DFT results

1. Ce<sub>2</sub>IrRh<sub>5</sub>B<sub>2</sub> [I4/mmm, tetragonal]: DFT-PBEsol net magnetic moment 0.10 μB/formula unit
2. MnP-type NiSi [Pnma, orthorhombic]: DFT-PBEsol net magnetic moment 0.00 μB/formula unit
3. 2H-AgCoO<sub>2</sub>: DFT-r2SCAN net magnetic moment 0.00 μB/formula unit
4. GeVTe<sub>3</sub> [R-3, rhombohedral]: DFT-r2SCAN (remark: other calculations of this phase find no net moment) net magnetic moment 2.00 μB/formula unit
5. ZrCu [Pm-3m, cubic]: DFT-PBE (remark: doubtful) net magnetic moment 0.43 μB/formula unit
6. PbSc<sub>3</sub>Te<sub>6</sub> [C2/m, monoclinic]: DFT-PBEsol net magnetic moment 0.00 μB/formula unit
7. Ir<sub>2</sub>Al<sub>2</sub>Ge [P-3m1, trigonal]: DFT-r2SCAN net magnetic moment 0.00 μB/formula unit
8. CdZn3Sn4N8 [P-4]: r2SCAN+rVV10 net magnetic moment 0.00 μB/formula unit
9. Pt<sub>3</sub>Zn<sub>2</sub>Ni [C2/m, monoclinic]: DFT-PBE (remark: another spin order may be lower) net magnetic moment 0.68 μB/formula unit
10. PbAc<sub>2</sub>CoO<sub>6</sub> [P2<sub>1</sub>/c, monoclinic]: r2SCAN+U net magnetic moment 0.00 μB/formula unit
11. Na<sub>2</sub>SrIrO<sub>4</sub> [I-4m2, tetragonal]: DFT-r2SCAN net magnetic moment 0.00 μB/formula unit
12. NaCaPt<sub>2</sub>P<sub>2</sub> [P-6m2, hexagonal]: r2SCAN+rVV10 net magnetic moment 0.00 μB/formula unit
13. BaTi5GaN2 [P4/mmm]: DFT-r2SCAN (remark: the magnetic order is undecided) net magnetic moment 2.02 μB/formula unit
14. V<sub>2</sub>IrNi<sub>2</sub>Si<sub>4</sub> [P3m1, trigonal]: PBEsol+SOC (remark: another spin order may be lower) net magnetic moment 1.51 μB/formula unit
15. NbSiSe<sub>4</sub>Br<sub>4</sub> [P-1, triclinic]: r2SCAN+rVV10 net magnetic moment 0.00 μB/formula unit
16. AlZrMoS<sub>5</sub> [R3m, rhombohedral]: r2SCAN+rVV10 (remark: the magnetic order is undecided) net magnetic moment 0.19 μB/formula unit
17. Ag<sub>4</sub>FeO<sub>3</sub> [Cc, monoclinic]: DFT-r2SCAN net magnetic moment 0.00 μB/formula unit
18. L12 AgAu<sub>3</sub>: DFT-r2SCAN net magnetic moment 0.00 μB/formula unit
19. Sr3LaScN4 [P1]: DFT-r2SCAN net magnetic moment 0.00 μB/formula unit
20. Ge2Te3 [R-3m]: rev-vdW-DF2 net magnetic moment 0.00 μB/formula unit
21. Cs<sub>2</sub>NpO<sub>2</sub>Se<sub>2</sub> [C2/m, monoclinic]: r2SCAN+rVV10 net magnetic moment 0.00 μB/formula unit
22. YPaPoO<sub>6</sub> [Cmcm, orthorhombic]: DFT-r2SCAN net magnetic moment 0.00 μB/formula unit
23. Ba2(BO3)I [P-3m1]: r2SCAN+rVV10 net magnetic moment 0.00 μB/formula unit
24. fluor-topaz (Al<sub>2</sub>SiO<sub>4</sub>F<sub>2</sub>): DFT-HSE06 net magnetic moment 0.00 μB/formula unit